1. tetragonal Ni<sub>6</sub>GaAl (No. 123): DFT (r2SCAN) formation enthalpy -0.35 eV/atom
2. monoclinic C<sub>4</sub>H<sub>7</sub>O<sub>2</sub>N (No. 4): r2SCAN+rVV10 44 component of the elastic stiffness tensor in Voigt notation 3.0 GPa, 55 component of the elastic stiffness tensor in Voigt notation 12.4 GPa, 66 component of the elastic stiffness tensor in Voigt notation 4.3 GPa, 15 component of the elastic stiffness tensor in Voigt notation 1.9 GPa, 25 component of the elastic stiffness tensor in Voigt notation -3.6 GPa, 35 component of the elastic stiffness tensor in Voigt notation 13.9 GPa
3. ScAsO3 (R3m): r2SCAN shifted to the HSE06 gap direct-transition absorption onset at α = 1 × 10⁴ cm⁻¹ 5.79 eV, theoretical absorption onset energy minus bandgap 0.13 eV, direct-transition absorption onset at α = 10 × 10⁴ cm⁻¹ 5.80 eV, direct absorption coefficient at 589 nm 0.00 per μm, ideal solar cell efficiency for a 0.5 μm thick absorber with direct absorption only 0.0 %
4. monoclinic Sr<sub>5</sub>Ti<sub>2</sub>N<sub>6</sub> (No. 15): r2SCAN + spin-orbit coupling valence-band spin splitting 0.00 meV, α (VB spin splitting) 0.00 eV Å, magnitude of the conduction-band spin splitting 0.00 meV, CB spin-splitting coefficient α 0.00 eV Å
5. orthorhombic Nb<sub>2</sub>Co<sub>2</sub>In (No. 65): r2SCAN + spin-orbit coupling local orbital moment on Nb for spin quantisation along the c axis 0.000 μ_B, local orbital moment on Co for spin quantisation along the c axis 0.051 μ_B, μ<sub>orb</sub> of Co (spins ∥ a) 0.051 μ_B
6. triclinic C<sub>8</sub>H<sub>6</sub>ClN<sub>3</sub>O (No. 2): r2SCAN+rVV10 11 component of the elastic stiffness tensor in Voigt notation 30.9 GPa, 12 component of the elastic stiffness tensor in Voigt notation 7.5 GPa, 13 component of the elastic stiffness tensor in Voigt notation 11.9 GPa, 22 component of the elastic stiffness tensor in Voigt notation 17.9 GPa, 23 component of the elastic stiffness tensor in Voigt notation 6.4 GPa, 33 component of the elastic stiffness tensor in Voigt notation 47.3 GPa
7. KAuF6 (R-3m): GW (G₀W₀@r2SCAN) theoretical E<sub>g</sub> (direct) 6.52 eV, Z factor at the valence band edge 0.77, spectral weight of the quasiparticle peak at the CBM 0.80, theoretical E<sub>gap</sub> with SO coupling 6.44 eV, theoretical SOC-corrected minimum direct gap 6.49 eV
8. hexagonal Lu<sub>2</sub>PSe (No. 194): G₀W₀@r2SCAN hot-electron lifetime at 2 eV (G0W0) 6.0 fs, inelastic mean free path (IMFP) of 2 eV electrons from G₀W₀ 3.2 nm, inelastic mean free path (IMFP) of 5 eV electrons from G₀W₀ 0.6 nm, hot-hole lifetime at 2 eV (G0W0) 18.1 fs, inelastic mean free path (IMFP) of 2 eV holes from G₀W₀ 7.4 nm
9. CrFe4Cu (F-43m): DFT (PBEsol) (remark: doubtful) net magnetic moment μ 0.79 μ_B/atom
10. cubic LiNi<sub>2</sub>Si(110) slab (No. 225), film 3.9 angstroms in thickness: r2SCAN+rVV10 E<sub>vac</sub> − E<sub>F</sub> 3.85 eV
11. purple gold (AuAl<sub>2</sub>), Ge atom occupying an Al lattice site, 1/16 substitution: PBEsol+D3 electronic density of states near the Fermi level (within about 0.4 eV) 0.275 states/eV per atom
12. monoclinic LiSr<sub>2</sub>YTe<sub>4</sub> (No. 10): r2SCAN+rVV10 shifted to the HSE06 gap principal refractive index at 589 nm (axis inclined 45° to c) 2.76, refractive index at 589 nm for light polarized along b 2.82, n (λ = 589 nm, E at 26° to a) 2.89
13. orthorhombic WCr<sub>3</sub> (No. 63): DFT (r2SCAN) net magnetic moment μ 0.01 μ_B/atom
14. tetragonal Li<sub>2</sub>MnSiSe<sub>4</sub> (No. 121): DFT (PBEsol) formation enthalpy -0.72 eV/atom
15. triclinic Sr<sub>5</sub>Mo<sub>2</sub>N<sub>7</sub> (No. 2): r2SCAN shifted to the HSE06 gap zero-frequency electronic refractive index 2.37, high-frequency dielectric constant 5.63, refractive index at 589 nm 2.56, birefringence in the long-wavelength limit 0.158, optical birefringence at 589 nm 0.209, direct-transition absorption onset at α = 1 × 10⁴ cm⁻¹ 2.29 eV
16. monoclinic SbAs<sub>3</sub>Te<sub>6</sub> (No. 8): r2SCAN+D4 formation enthalpy -0.02 eV/atom
17. tetragonal SmNiSi (No. 109): DFT (PBEsol) average volume per atom 18.6 Å³ per atom
18. V<sub>3</sub>B<sub>4</sub>(110) on top of ScVO<sub>4</sub>(100): r2SCAN+rVV10 with HSE06 band edges (remark: this method failed a lab check: a barrier's change between two metals on one substrate) φ<sub>Bn</sub> 0.43 eV, φ<sub>Bp</sub> 3.71 eV
19. IrCoZnGa (F-43m): DFT (r2SCAN) average volume per atom 12.7 Å³ per atom
20. hexagonal Li<sub>2</sub>CuAs (No. 194): HSE06 + spin-orbit coupling intrinsic thermopower at 300 K with a scattering rate proportional to the density of states -14 uV/K, intrinsic thermopower at 600 K with a scattering rate proportional to the density of states -40 uV/K, intrinsic thermopower at 900 K with a scattering rate proportional to the density of states -42 uV/K
21. orthorhombic BaYCuTe<sub>3</sub> (No. 63): r2SCAN+rVV10 shear modulus G 21.3 GPa, Young's modulus E 54.7 GPa, Poisson's ratio ν 0.28, ρ 6.03 g cm⁻³, K 41.7 GPa, universal anisotropy index A^U 1.6
22. cubic WZn<sub>6</sub> (No. 225), Mo atom occupying a W lattice site, 1/4 substitution: r2SCAN-L electronic density of states near the Fermi level (within about 0.4 eV) 0.552 states/eV per atom
23. tetragonal CaAgF<sub>4</sub> (No. 140): DFT (r2SCAN) mean phonon frequency ⟨ω⟩ for Ag atoms 151 cm^-1, mean phonon frequency ⟨ω⟩ for Ca atoms 221 cm^-1, mean phonon frequency ⟨ω⟩ for F atoms 268 cm^-1
24. K₂Li₄LaAcAs₄ (C2/m): DFT (PBEsol) bulk modulus 31 GPa
25. rhombohedral FrRb<sub>2</sub>Ag<sub>3</sub>Sb<sub>2</sub> (No. 166): BEEF-vdW average volume per atom 37.9 Å³ per atom
26. NbCoSn (F-43m), electrons: HSE06 + spin-orbit coupling peak thermoelectric power factor per relaxation time at 300 K 12 ×10¹⁰ W/(m K² s), peak thermoelectric power factor per relaxation time at 600 K 37 ×10¹⁰ W/(m K² s), peak thermoelectric power factor per relaxation time at 900 K 69 ×10¹⁰ W/(m K² s)
27. BaMg9In3 (C2/m): DFT (r2SCAN) maximum ρλ over the transport axes 26.4 ×10⁻¹⁶ Ω m²
28. orthorhombic LaGaSb<sub>2</sub> (No. 20): r2SCAN+rVV10 net magnetic moment μ 0.00 μ_B/atom
29. orthorhombic HfFeZn<sub>2</sub> (No. 63): r2SCAN + spin-orbit coupling orbital moment μ<sub>L</sub> of Zn for b-axis magnetisation -0.002 μ_B, local orbital moment on Fe for spin quantisation along the c axis 0.077 μ_B, local orbital moment on Zn for spin quantisation along the c axis 0.001 μ_B
30. cubic CrNi<sub>3</sub>S<sub>4</sub> (No. 215): PBEsol+SOC electronic density of states near the Fermi level (within about 0.2 eV) 1.051 states/eV per atom, highest spin moment of any atom 0.147 μ_B, largest absolute orbital contribution to an atom's magnetic moment 0.014 μ_B
31. hexagonal CaNiPd<sub>3</sub>Ga<sub>6</sub> (No. 187): PBEsol+DMFT theoretical band gap 0.00 eV
32. Y2Rh2Zn (C2/c): DFT (r2SCAN) principal component of the electric field gradient at the yttrium site 6.48 ×10²¹ V/m², quadrupole asymmetry parameter for yttrium 0.62, principal component of the electric field gradient at the rhodium site -13.7 ×10²¹ V/m², quadrupole asymmetry parameter for rhodium 0.71, principal component of the electric field gradient at the zinc site -6.70 ×10²¹ V/m², quadrupole asymmetry parameter for zinc 0.30